Computed values

r2SCAN+rVV10 run on PdAsSe3 (P21/m, no. 11) finished: interband imaginary permittivity ε″ at 0.5 eV = 51, interband imaginary permittivity ε″ at 0.75 eV = 33, interband imaginary permittivity ε″ at 1 eV = 26, interband imaginary permittivity ε″ at 1.25 eV = 17, interband imaginary permittivity ε″ at 1.5 eV = 19, interband imaginary permittivity ε″ at 2 eV = 26